Simulation summary

rock-salt RbF (space group Fm-3m, cubic), no spin | r²SCAN | formation enthalpy: -2.88 eV per atom [measured: RbF (B1, Fm-3m): formation enthalpy = -557.7 kJ/mol (298.15 K)]